r2SCAN+rVV10 predicts that KLuGeSe3 (P21/m) has a b-axis hole effective mass of 0.40 m₀, a m_h* at 2° from [101] of 1.1 m₀ and a m_h* at 13° from [10−1] of 12 m₀.
r2SCAN+rVV10 gives C15H10Cl2O (P-1) a m_h* at 15° from [1−1−1] of 1.6 m₀, a m_h* at 27° from [110] of 14 m₀ and a valence-band hole effective mass at an angle of 28° to the reciprocal axis a* of 39 m₀.